First-principles data

We ran r2SCAN+rVV10 on C12H9BrCl2N2O4 in P-1 and found that its formation energy from the elements is -0.26 eV atom⁻¹.
When Zr6RhZn5 in Immm is calculated with r2SCAN, the formation energy from the elements is -0.37 eV atom⁻¹.
When ZrIn2Ga in I4/mmm, No. 139 is calculated with PET-OMat-S (machine-learned potential), the formation energy from the elements is -0.31 eV atom⁻¹.
When anatase (titania) is calculated with r2SCAN, the formation energy from the elements is -3.33 eV atom⁻¹. Experimentally, it has a formation enthalpy of -941.4 kJ/mol, or -3.252 eV/atom (anatase, 298 K).